Computed values

In3AlN4 (space group Cm)
functional: DFT-r2SCAN
shear modulus: 68 GPa
elastic modulus: 177 GPa

Sc2GeAs (space group Cmcm)
functional: DFT-r2SCAN
shear modulus: 58.2 GPa
elastic modulus: 144 GPa
Poisson ratio (ν): 0.24
D_calc: 4.95 g/cm³
bulk modulus under hydrostatic loading: 91.5 GPa
universal anisotropic index: 0.66